formula	space group	system	theory	remark	θ<sub>D</sub>^el [K]
O6 Sc2 Sr3	I4/mmm	-	PBEsol	-	459.0
H4 Lu1 Y1	P4/mmm	1 + 1 superlattice	PBEsol	-	430.8
Co1 H6 Na1 Zn1	P312	-	r2SCAN	-	424.5
Fe3Pb	P4mm	-	MACE-MPA-0 (machine-learned potential)	not the ground state; doubtful	300.1
Cu2 Sr1	P6/mmm	-	HSE06	-	229.6
Sc1 Y1 Zn2	P4/mmm	-	HSE06	-	352.4
N2 O1 Ta1 Y1	P4mm	at 10 GPa	PBEsol	-	417.6
SrMg2Ti2O7	Cm	Cm order with 50% unlike pairs	rigid-ion Morse (force field)	-	551.3
Cu1 Ga1 Hg2 S2 Se2	Fmm2	1 + 1 superlattice	SevenNet-0 (machine-learned potential)	-	173.4
PdAuSb2	P-3m1	at 2 GPa	PBEsol	-	175.1